First-principles data

When CoMoNbRu (space group F-43m) (uniaxial strain ε = -2.4% along [111]) is calculated with PBEsol+DMFT, the largest lasting moment of a d shell in the paramagnet is 0.642 μB, the largest instantaneous moment of a d shell is 1.770 μB and the mass enhancement of the quasiparticles is 1.540.